Compound; Space group; Functional; Result
tetragonal MnCoNiGa; I-4m2, #119; r2SCAN meta-GGA; "shear modulus 65 GPa; Young modulus 171 GPa"
monoclinic Li2Co(SO4)2; P2_1/c, #14; r2SCAN+U; "shear modulus 30.5 GPa; Young modulus 77.1 GPa; Poisson ratio 0.26; crystal density 2.93 g cm⁻³; bulk modulus of elasticity 53.6 GPa; universal anisotropy index A^U 0.22"
monoclinic Ba2Ga2SiO7; P2_1, #4; r2SCAN meta-GGA; "shear modulus 43.6 GPa; Young modulus 113 GPa; Poisson ratio 0.30; crystal density 4.95 g cm⁻³; bulk modulus of elasticity 95.0 GPa; universal anisotropy index A^U 0.08"
HfZrSeS5; Pm; r2SCAN+D4; "shear modulus 22 GPa; Young modulus 55 GPa"
NaTl-type LiZn; Fd-3m; r2SCAN meta-GGA; "shear modulus 29.6 GPa; Young modulus 73.6 GPa; Poisson ratio 0.24; crystal density 4.24 g cm⁻³; bulk modulus of elasticity 47.6 GPa; universal anisotropy index A^U 2.6"
monoclinic MgTi4N5; C2/m, #12; r2SCAN+rVV10; "shear modulus 201 GPa; Young modulus 483 GPa"
tetragonal SrIrSi; P4/nmm, #129; r2SCAN+rVV10; "shear modulus 38.2 GPa; Young modulus 89.1 GPa; Poisson ratio 0.17; crystal density 7.09 g cm⁻³; bulk modulus of elasticity 26.2 GPa; universal anisotropy index A^U 4.7"
cubic inverse perovskite Ca3GeO; -; r2SCAN meta-GGA; "shear modulus 55.6 GPa; Young modulus 130 GPa; Poisson ratio 0.17; crystal density 3.33 g cm⁻³; bulk modulus of elasticity 64.6 GPa; universal anisotropy index A^U 0.01"
orthorhombic MgB4; Pnma, #62; r2SCAN+rVV10; "shear modulus 119 GPa; Young modulus 289 GPa"
In3MoO7; P21; r2SCAN+U; "shear modulus 71 GPa; Young modulus 186 GPa"
orthorhombic RbMgRhF6; Imma, #74; r2SCAN meta-GGA; "shear modulus 32.0 GPa; Young modulus 79.2 GPa; Poisson ratio 0.24; crystal density 4.00 g cm⁻³; bulk modulus of elasticity 49.0 GPa; universal anisotropy index A^U 0.22"
tetragonal SrTa2O6; P4/mmm, #123; r2SCAN meta-GGA; "shear modulus 101 GPa; Young modulus 263 GPa; Poisson ratio 0.30; crystal density 7.35 g cm⁻³; bulk modulus of elasticity 217 GPa; universal anisotropy index A^U 1.2"